{"formula": "cubic MgHfPdAu", "sg": "F4̄3m", "xc": "r2SCAN meta-GGA", "Hf–Pd nearest-neighbor distance [Å]": 2.84, "Mg–Au nearest-neighbor distance [Å]": 2.84, "Mg–Pd nearest-neighbor distance [Å]": 2.84}
{"formula": "Co2TaS3", "sg": "P21/m", "xc": "r²SCAN+rVV10", "Co–S nearest-neighbor distance [Å]": 2.28, "Ta–S nearest-neighbor distance [Å]": 2.37}
{"formula": "tetragonal Au₄Zn₃", "sg": "I4/mmm", "xc": "r2SCAN meta-GGA", "Au–Zn nearest-neighbor distance [Å]": 2.64, "Au–Au nearest-neighbor distance [Å]": 2.76}
{"formula": "triclinic Rb₂AuInI₆", "sg": "P1", "xc": "r²SCAN+rVV10", "Au–I nearest-neighbor distance [Å]": 2.56, "In–I nearest-neighbor distance [Å]": 2.72, "Rb–I nearest-neighbor distance [Å]": 3.55}